DFT results

[WC] orthorhombic Ga2PbAgBa (Imm2): DOS near E_F (about ±0.2 eV) = 0.438 states/eV per atom